{"formula": "C13H18Cl2FeN4O", "sg": "P1", "xc": "r²SCAN+rVV10", "electron m* at 15° relative to [101] [mₑ]": 19, "effective electron mass at 16° to the b* axis [mₑ]": 48}
{"formula": "CuS5TiY2", "sg": "Cmc2_1", "xc": "r²SCAN", "magnitude of e²qQ/h at the Ti site [MHz]": 14.3, "highest nuclear quadrupole resonance frequency of titanium [MHz]": 3.00}
{"formula": "orthorhombic B2Ru", "xc": "HSE", "softest optical mode frequency at q = 0 (negative if unstable) [cm⁻¹]": 150.9}
{"formula": "Al3InP4", "sg": "P-43m", "case": "O_P defect", "xc": "r²SCAN with HSE06 band edges", "remark": "further charges may be stable", "(+/-) CTL above the VBM [eV]": 1.49, "(+/-) CTL below the CBM [eV]": 0.92}